Task: estimate the r2SCAN with HSE06 band edges result for Si-site As (As(Si)) in tetragonal ordered CdGe0.5Si0.5P2 in I-4, tetragonal.
Answer: ZPL for capture of a valence-band hole (initial charge state 0) 1.38 eV, Franck–Condon shift for hole capture at charge 0 0.21 eV, average phonon energy for hole capture in charge state 0 34 meV, Huang–Rhys factor S (lower bound, hole capture, q = 0) 6.3, classical barrier for nonradiative hole capture in charge state 0 1.59 eV and vertical emission energy for radiative hole capture by the 0 state 1.17 eV

Task: estimate the r2SCAN with HSE06 band edges result for S-site N (N(S)) in orthorhombic SrSnS3 in Pnma, orthorhombic (Wyck. 4c, x/a = 0.47, y/b = 0.25, z/c = 0.1).
Answer: zero-phonon line (ZPL) for electron capture at q = 0 0.91 eV, mean phonon energy Eph for capture of an electron by the 0 charge state 28 meV and classical electron capture barrier ΔEb (initial charge 0) 0.06 eV

Task: estimate the r2SCAN with HSE06 band edges result for a Se self-interstitial (Se(i)) in tetragonal ZnBeSe2 in I-42d, tetragonal.
Answer: zero-phonon line (ZPL) for electron capture at q = +1 3.04 eV, Franck–Condon shift for electron capture at charge +1 0.33 eV, mean phonon energy Eph for capture of an electron by the +1 charge state 31 meV, lower limit on the Huang–Rhys factor for electron capture by a center of charge +1 10.5, classical electron capture barrier ΔEb (initial charge +1) 5.59 eV and PL peak position for radiative electron capture by the +1 charge state 2.71 eV

Task: estimate the r2SCAN+rVV10 with HSE06 band edges result for Se-site Br (Br(Se)) in orthorhombic RbAgSe4 in P212121, orthorhombic (Wyckoff position 4a (0.19, 0.86, 0.1)).
Answer: ZPL for capture of a valence-band hole (initial charge state -1) 0.97 eV, Franck–Condon shift for hole capture at charge -1 0.46 eV, average phonon energy for hole capture in charge state -1 7 meV, Huang–Rhys factor S (lower bound, hole capture, q = -1) 68.4, classical barrier for nonradiative hole capture in charge state -1 0.15 eV and vertical emission energy for radiative hole capture by the -1 state 0.52 eV

Q: What does r2SCAN with HSE06 band edges give for Mo on Hf's site in β-HfMo2O8 in C2/c (remark: further charges may be stable)?
A: The ZPL for capture of a valence-band hole (initial charge state +1) is 2.40 eV, the Franck–Condon shift for hole capture at charge +1 is 0.70 eV, the average phonon energy for hole capture in charge state +1 is 82 meV, the Huang–Rhys factor S (lower bound, hole capture, q = +1) is 8.5, the classical barrier for nonradiative hole capture in charge state +1 is 1.04 eV and the vertical emission energy for radiative hole capture by the +1 state is 1.70 eV.

Q: What does r2SCAN with HSE06 band edges give for a Cd vacancy (V(Cd)) in orthorhombic AgCd2GaS4 in Pmn21, orthorhombic (remark: further charges may be stable)?
A: The zero-phonon line (ZPL) for electron capture at q = -1 is 1.18 eV, the Franck–Condon shift for electron capture at charge -1 is 0.32 eV, the mean phonon energy Eph for capture of an electron by the -1 charge state is 28 meV, the lower limit on the Huang–Rhys factor for electron capture by a center of charge -1 is 11.2, the classical electron capture barrier ΔEb (initial charge -1) is 0.59 eV and the PL peak position for radiative electron capture by the -1 charge state is 0.87 eV.

Q: What does r2SCAN with HSE06 band edges give for O-site N (N(O)) in KTP-type potassium germanyl phosphate (Wyckoff position 4a (0.11, 0.81, 0.53))?
A: The zero-phonon line (ZPL) for electron capture at q = 0 is 3.15 eV, the Franck–Condon shift for electron capture at charge 0 is 1.47 eV, the mean phonon energy Eph for capture of an electron by the 0 charge state is 84 meV, the lower limit on the Huang–Rhys factor for electron capture by a center of charge 0 is 17.6, the classical electron capture barrier ΔEb (initial charge 0) is 0.48 eV and the PL peak position for radiative electron capture by the 0 charge state is 1.68 eV.

Task: estimate the r2SCAN with HSE06 band edges result for Bi on the Mg site (Bi(Mg)) in orthorhombic BiMg2O2(PO4) in Pnma, orthorhombic (Wyck. 4c, x/a = 0.41, y/b = 0.25, z/c = 0.8) (remark: further charges may be stable).
Answer: ZPL for capture of a valence-band hole (initial charge state -1) 4.14 eV, Franck–Condon shift for hole capture at charge -1 1.08 eV, average phonon energy for hole capture in charge state -1 43 meV, Huang–Rhys factor S (lower bound, hole capture, q = -1) 24.8, classical barrier for nonradiative hole capture in charge state -1 2.18 eV and vertical emission energy for radiative hole capture by the -1 state 3.06 eV

Q: What does r2SCAN with HSE06 band edges give for an O vacancy (V(O)) in orthorhombic perovskite strontium hafnate in Pnma, orthorhombic (Wyck. 4c, x/a = 0.48, y/b = 0.25, z/c = 0.57) (remark: further charges may be stable)?
A: The ZPL for capture of a valence-band hole (initial charge state +1) is 3.55 eV, the Franck–Condon shift for hole capture at charge +1 is 0.97 eV, the average phonon energy for hole capture in charge state +1 is 52 meV, the Huang–Rhys factor S (lower bound, hole capture, q = +1) is 18.6, the classical barrier for nonradiative hole capture in charge state +1 is 1.72 eV and the vertical emission energy for radiative hole capture by the +1 state is 2.58 eV.

Q: What does r2SCAN with HSE06 band edges give for Ga-site Mg (Mg(Ga)) in rhombohedral InGaO3 in R-3, rhombohedral (remark: further charges may be stable)?
A: The zero-phonon line (ZPL) for electron capture at q = 0 is 2.45 eV, the Franck–Condon shift for electron capture at charge 0 is 1.06 eV, the mean phonon energy Eph for capture of an electron by the 0 charge state is 48 meV, the lower limit on the Huang–Rhys factor for electron capture by a center of charge 0 is 22.1, the classical electron capture barrier ΔEb (initial charge 0) is 0.45 eV and the PL peak position for radiative electron capture by the 0 charge state is 1.38 eV.

Q: What does r2SCAN with HSE06 band edges give for Si on the Mg site (Si(Mg)) in orthorhombic MgSiAsP in I212121, orthorhombic?
A: The ZPL for capture of a valence-band hole (initial charge state +1) is 1.12 eV, the Franck–Condon shift for hole capture at charge +1 is 0.42 eV, the average phonon energy for hole capture in charge state +1 is 34 meV, the Huang–Rhys factor S (lower bound, hole capture, q = +1) is 12.3, the classical barrier for nonradiative hole capture in charge state +1 is 0.29 eV and the vertical emission energy for radiative hole capture by the +1 state is 0.70 eV.

Task: estimate the r2SCAN with HSE06 band edges result for Al on Si's site in La2SiO5 in C2/c.
Answer: zero-phonon line (ZPL) for electron capture at q = 0 4.99 eV, Franck–Condon shift for electron capture at charge 0 1.27 eV, mean phonon energy Eph for capture of an electron by the 0 charge state 53 meV, lower limit on the Huang–Rhys factor for electron capture by a center of charge 0 23.9, classical electron capture barrier ΔEb (initial charge 0) 2.72 eV and PL peak position for radiative electron capture by the 0 charge state 3.72 eV

Q: What does r2SCAN with HSE06 band edges give for C-site B (B(C)) in antifluorite dimagnesium carbide?
A: The ZPL for capture of a valence-band hole (initial charge state -1) is 0.75 eV, the Franck–Condon shift for hole capture at charge -1 is 0.25 eV, the average phonon energy for hole capture in charge state -1 is 50 meV, the Huang–Rhys factor S (lower bound, hole capture, q = -1) is 5.0, the classical barrier for nonradiative hole capture in charge state -1 is 0.25 eV and the vertical emission energy for radiative hole capture by the -1 state is 0.50 eV.

Q: What does r2SCAN with HSE06 band edges give for O-site N (N(O)) in rhombohedral ordered PbZr0.5Ti0.5O3 in R3m, rhombohedral (at (0.18, 0.82, 0.8) on the 9b Wyckoff position)?
A: The zero-phonon line (ZPL) for electron capture at q = 0 is 2.84 eV, the Franck–Condon shift for electron capture at charge 0 is 1.00 eV, the mean phonon energy Eph for capture of an electron by the 0 charge state is 47 meV, the classical electron capture barrier ΔEb (initial charge 0) is 0.85 eV, the PL peak position for radiative electron capture by the 0 charge state is 1.84 eV and the emission linewidth at room temperature for electron capture by the 0 charge state is 0.60 eV.

Q: What does DFT-HSE06 give for Nb on the Li site (Nb(Li)) in ferroelectric lithium niobate in R3c, rhombohedral?
A: The ZPL for capture of a valence-band hole (initial charge state +3) is 3.75 eV, the Franck–Condon shift for hole capture at charge +3 is 1.03 eV, the average phonon energy for hole capture in charge state +3 is 77 meV, the Huang–Rhys factor S (lower bound, hole capture, q = +3) is 13.4, the classical barrier for nonradiative hole capture in charge state +3 is 1.78 eV and the vertical emission energy for radiative hole capture by the +3 state is 2.71 eV.

Task: estimate the r2SCAN with HSE06 band edges result for a Zn self-interstitial (Zn(i)) in monoclinic Y2ZnO4 in C2/m, monoclinic (remark: further charges may be stable).
Answer: ZPL for capture of a valence-band hole (initial charge state 0) 2.41 eV, Franck–Condon shift for hole capture at charge 0 1.39 eV, average phonon energy for hole capture in charge state 0 28 meV, Huang–Rhys factor S (lower bound, hole capture, q = 0) 49.9, classical barrier for nonradiative hole capture in charge state 0 0.19 eV and vertical emission energy for radiative hole capture by the 0 state 1.02 eV

Q: What does r2SCAN with HSE06 band edges give for an Al vacancy (V(Al)) in alpha-Al4SiC4 (2b site (1/3, 2/3, 0.3)) (remark: further charges may be stable)?
A: The ZPL for capture of a valence-band hole (initial charge state -3) is 1.12 eV, the Franck–Condon shift for hole capture at charge -3 is 0.44 eV, the classical barrier for nonradiative hole capture in charge state -3 is 0.27 eV and the vertical emission energy for radiative hole capture by the -3 state is 0.68 eV.

Q: What does r2SCAN with HSE06 band edges give for Al-site Be (Be(Al)) in orthorhombic lithium hexafluoroaluminate (Li3AlF6) in Pna21, orthorhombic (remark: further charges may be stable)?
A: The zero-phonon line (ZPL) for electron capture at q = 0 is 6.72 eV, the Franck–Condon shift for electron capture at charge 0 is 2.26 eV, the mean phonon energy Eph for capture of an electron by the 0 charge state is 55 meV, the lower limit on the Huang–Rhys factor for electron capture by a center of charge 0 is 40.7, the classical electron capture barrier ΔEb (initial charge 0) is 2.20 eV and the PL peak position for radiative electron capture by the 0 charge state is 4.46 eV.

Task: estimate the r2SCAN with HSE06 band edges result for vanadium-site Mo (Mo(V)) in β-silver metavanadate in Cm, monoclinic (Wyckoff position 2a (0.42, 0, 0.64)).
Answer: ZPL for capture of a valence-band hole (initial charge state 0) 2.20 eV, Franck–Condon shift for hole capture at charge 0 0.30 eV, average phonon energy for hole capture in charge state 0 72 meV and vertical emission energy for radiative hole capture by the 0 state 1.89 eV

Q: What does r2SCAN+rVV10 with HSE06 band edges give for a Bi vacancy (V(Bi)) in rhombohedral Bi2TeS2 in R3m, rhombohedral (Wyckoff position 3a (0, 0, 0.21)) (remark: further charges may be stable)?
A: The zero-phonon line (ZPL) for electron capture at q = +3 is 0.97 eV and the classical electron capture barrier ΔEb (initial charge +3) is 0.00 eV.

Q: What does r2SCAN with HSE06 band edges give for In-site Mn (Mn(In)) in tetragonal InPS4 in I-4, tetragonal?
A: The zero-phonon line (ZPL) for electron capture at q = 0 is 2.30 eV, the Franck–Condon shift for electron capture at charge 0 is 0.48 eV, the mean phonon energy Eph for capture of an electron by the 0 charge state is 42 meV, the lower limit on the Huang–Rhys factor for electron capture by a center of charge 0 is 11.5 and the PL peak position for radiative electron capture by the 0 charge state is 1.83 eV.

Q: What does r2SCAN+rVV10 with HSE06 band edges give for a S self-interstitial (S(i)) in orthorhombic InSbS3 in Pnma, orthorhombic (remark: further charges may be stable)?
A: The ZPL for capture of a valence-band hole (initial charge state +1) is 1.10 eV and the Franck–Condon shift for hole capture at charge +1 is 1.07 eV.

Q: What does r2SCAN with HSE06 band edges give for Mo-site Nb (Nb(Mo)) in orthorhombic aluminum molybdate (Al2Mo3O12) in Pbcn, orthorhombic (on the 8d position, fractional coordinates 0.15, 0.1, 0.38)?
A: The zero-phonon line (ZPL) for electron capture at q = 0 is 3.42 eV, the Franck–Condon shift for electron capture at charge 0 is 0.91 eV, the mean phonon energy Eph for capture of an electron by the 0 charge state is 77 meV, the lower limit on the Huang–Rhys factor for electron capture by a center of charge 0 is 11.8, the classical electron capture barrier ΔEb (initial charge 0) is 1.73 eV and the PL peak position for radiative electron capture by the 0 charge state is 2.51 eV.

Task: estimate the r2SCAN with HSE06 band edges result for Zn-site In (In(Zn)) in monoclinic ZnRhF5 in C2/c, monoclinic (remark: further charges may be stable).
Answer: ZPL for capture of a valence-band hole (initial charge state 0) 2.00 eV, Franck–Condon shift for hole capture at charge 0 0.85 eV, average phonon energy for hole capture in charge state 0 47 meV, Huang–Rhys factor S (lower bound, hole capture, q = 0) 18.1, classical barrier for nonradiative hole capture in charge state 0 0.39 eV and vertical emission energy for radiative hole capture by the 0 state 1.15 eV

Task: estimate the DFT-HSE06 result for a Ga vacancy (V(Ga)) in zinc-blende gallium phosphide (remark: further charges may be stable).
Answer: zero-phonon line (ZPL) for electron capture at q = -2 0.97 eV, Franck–Condon shift for electron capture at charge -2 0.24 eV, mean phonon energy Eph for capture of an electron by the -2 charge state 26 meV and PL peak position for radiative electron capture by the -2 charge state 0.73 eV

Q: What does r2SCAN with HSE06 band edges give for S vacancy in BiGa2S4 in P4/nnc?
A: The zero-phonon line (ZPL) for electron capture at q = +2 is 1.75 eV, the Franck–Condon shift for electron capture at charge +2 is 1.13 eV, the mean phonon energy Eph for capture of an electron by the +2 charge state is 11 meV, the lower limit on the Huang–Rhys factor for electron capture by a center of charge +2 is 99.1, the classical electron capture barrier ΔEb (initial charge +2) is 0.09 eV and the PL peak position for radiative electron capture by the +2 charge state is 0.62 eV.

Q: What does r2SCAN with HSE06 band edges give for an O self-interstitial (O(i)) in rhombohedral Sc3GaO6 in R-3, rhombohedral (remark: further charges may be stable)?
A: The zero-phonon line (ZPL) for electron capture at q = 0 is 3.18 eV and the Franck–Condon shift for electron capture at charge 0 is 2.92 eV.

Q: What does r2SCAN with HSE06 band edges give for Ge on the Hf site (Ge(Hf)) in scheelite hafnium germanate (remark: further charges may be stable)?
A: The ZPL for capture of a valence-band hole (initial charge state -2) is 3.56 eV, the Franck–Condon shift for hole capture at charge -2 is 1.15 eV, the average phonon energy for hole capture in charge state -2 is 54 meV, the Huang–Rhys factor S (lower bound, hole capture, q = -2) is 21.3, the classical barrier for nonradiative hole capture in charge state -2 is 1.27 eV and the vertical emission energy for radiative hole capture by the -2 state is 2.41 eV.

Task: estimate the r2SCAN with HSE06 band edges result for a Zn vacancy (V(Zn)) in monoclinic Zn3TeS2 in Cc, monoclinic (Wyckoff position 4a (0.04, 0.24, 0.5)).
Answer: zero-phonon line (ZPL) for electron capture at q = -1 1.52 eV, Franck–Condon shift for electron capture at charge -1 0.44 eV, mean phonon energy Eph for capture of an electron by the -1 charge state 18 meV, lower limit on the Huang–Rhys factor for electron capture by a center of charge -1 24.4, classical electron capture barrier ΔEb (initial charge -1) 0.67 eV and PL peak position for radiative electron capture by the -1 charge state 1.08 eV

Q: What does r2SCAN with HSE06 band edges give for a N self-interstitial (N(i)) in β-calcium nitride?
A: The ZPL for capture of a valence-band hole (initial charge state 0) is 1.13 eV and the classical barrier for nonradiative hole capture in charge state 0 is 0.09 eV.

Q: What does r2SCAN+rVV10 with HSE06 band edges give for S-site O (O(S)) in orthorhombic hafnium trisulfide (HfS3) in Cmcm, orthorhombic (Wyck. 4c, x/a = 0, y/b = 0.72, z/c = 0.25)?
A: The ZPL for capture of a valence-band hole (initial charge state -2) is 1.57 eV, the Franck–Condon shift for hole capture at charge -2 is 0.61 eV, the average phonon energy for hole capture in charge state -2 is 24 meV, the Huang–Rhys factor S (lower bound, hole capture, q = -2) is 25.3, the classical barrier for nonradiative hole capture in charge state -2 is 0.38 eV and the vertical emission energy for radiative hole capture by the -2 state is 0.96 eV.

Q: What does r2SCAN+rVV10 with HSE06 band edges give for N-site O (O(N)) in monoclinic C4H6N8S2 in P21/c, monoclinic (4e Wyckoff site, (x, y, z) = (0.07, 0.72, 0.49))?
A: The ZPL for capture of a valence-band hole (initial charge state -1) is 2.94 eV, the Franck–Condon shift for hole capture at charge -1 is 0.96 eV, the average phonon energy for hole capture in charge state -1 is 59 meV, the classical barrier for nonradiative hole capture in charge state -1 is 1.03 eV, the vertical emission energy for radiative hole capture by the -1 state is 1.98 eV and the luminescence band width at room temperature for capture of a hole by the defect with charge -1 is 0.62 eV.